{"formula": "trigonal BaMnTeO6", "sg": "P312", "case": "temperature: 300, mass of: Ba, mass: 40.0", "xc": "Boltzmann equation in the hybrid HSE06, with Ba's mass set to 40", "remark": "without scattering by spins", "HSE06 Boltzmann-transport mean phonon thermal conductivity at room temperature with mass substitution on one element [W/m-K]": 10.51, "phonon thermal conductivity κph in the best heat-conducting direction at room temperature from HSE06 Boltzmann transport, with the mass of one atomic species altered [W/m-K]": 13.47, "smallest eigenvalue of κ_lat (HSE06, phonon BTE, T = 300 K, one element's mass altered) [W/m-K]": 4.59, "lattice thermal conductivity anisotropy ratio κ_max/κ_min at room temperature (BTE, HSE06, one element's mass changed)": 2.94, "mean lattice thermal conductivity κl at room temperature from HSE06 Boltzmann transport, with all elements monoisotopic and one assigned a different mass [W/m-K]": 10.63, "a-axis lattice thermal conductivity at room temperature (BTE, HSE06, atomic mass of one element modified) [W/m-K]": 13.47}